First-principles data

[HSE06+D3(BJ)] Cd1 Sb1 Se3 in No. 148: cell volume V (hexagonal axes) = 782.2 Å³, number of atoms in the cell = 30
[r2SCAN meta-GGA] rhodium nickel antimonide (RhNiSb) in No. 129: cell volume V (Z = 2) = 91.65 Å³, volume per atom = 15.28 Å³
[DFT (PBEsol)] Mn2Fe3Ni3 intermetallic in No. 25 (remark: doubtful): cell volume V (8 atoms) = 84.31 Å³, volume per atom = 10.54 Å³
[r2SCAN+D4] P2 S8 in No. 15: cell volume V = 999.6 Å³, number of formula units Z = 4
[HSE06 hybrid DFT] ZrSc7Bi4 intermetallic in No. 121: cell volume V (Z = 2) = 583.9 Å³
[r2SCAN+U] lanthanum manganese tantalum oxide (LaMn2TaO6) in No. 4: cell volume V = 248.8 Å³, number of atoms in the cell = 20
[r2SCAN meta-GGA] radium magnesium hydride (Ra2Mg3H10) in No. 12: cell volume V = 806.4 Å³, number of atoms in the cell = 60
[DFT (PBEsol)] Cs2SnBr2I4 in Imm2: cell volume V = 735.6 Å³, number of formula units Z = 2
[r2SCAN+rVV10] Sc4Te4Se in I4/m: cell volume V = 471.6 Å³, number of atoms in the cell = 18, volume per atom = 26.20 Å³
[DFT (PBEsol)] Sr2PbSnO6 in P4/mmm: cell volume V = 142.7 Å³, number of atoms in the cell = 10
[DFT (PBEsol)] Nb2W5 in R-3m: cell volume V (hexagonal axes, Z = 3) = 338.8 Å³
[HISS] In4Ga2P3Bi3 in Pmm2: cell volume V = 345.9 Å³, number of atoms in the cell = 12, volume per atom = 28.82 Å³